DFT results

formula; space group; method; heat capacity at constant volume (50 K) [J/(mol K)]; heat capacity at constant volume (100 K) [J/(mol K)]; heat capacity at constant volume (200 K) [J/(mol K)]; heat capacity at constant volume (298 K) [J/(mol K)]; heat capacity at constant volume (600 K) [J/(mol K)]; heat capacity at constant volume (1000 K) [J/(mol K)]; observed
ordered inverse spinel magnesium gallate (MgGa2O4); P4_122, no. 91; r2SCAN meta-GGA; 9.1; 37.8; 94.5; 126.7; 159.6; 168.7; -
AlCrSbO6; P4_2nm, no. 102; r²SCAN+U; 9.0; 41.4; 111.6; 154.8; 202.5; 216.0; -
Ca6Se5S; C2/m, no. 12; r²SCAN+rVV10; 79; 193; 265; 283; 295; 298; -
Ti2InN; P6_3/mmc, no. 194; r2SCAN meta-GGA; 14.0; 40.0; 69.6; 82.8; 94.8; 98.0; -
Dy3GaO6; Cmc21; r2SCAN meta-GGA; 35; 87; 160; 198; 234; 244; -
monoclinic silver monoxide (AgO); -; r2SCAN meta-GGA; 13.0; 22.6; 35.4; 41.6; 47.4; 49.0; heat capacity 44 J/(mol K) (298 K)
NdNi2Al3; P6/mmm, no. 191; r2SCAN meta-GGA; 33.0; 81.0; 123.0; 136.2; 146.4; 148.2; -
half-Heusler LiMgBi; F-43m, no. 216; r²SCAN+rVV10; 22.5; 44.1; 63.6; 69.3; 73.5; 74.4; -
GaTiSbO6; P4_2nm, no. 102; r2SCAN meta-GGA; 14.4; 54.0; 123.3; 162.9; 205.2; 216.9; -
PbSeO4; P21/c; r2SCAN meta-GGA; 39.6; 67.2; 97.2; 114.6; 137.4; 144.6; heat capacity 104 J/(mol K) (298.15 K)
CuMnO3; P-1; r²SCAN+U; 8.5; 30.0; 69.5; 92.0; 114.5; 121.0; -
YRhTe; F-43m, no. 216; r2SCAN meta-GGA; 26.4; 54.6; 68.7; 72.0; 74.1; 74.7; -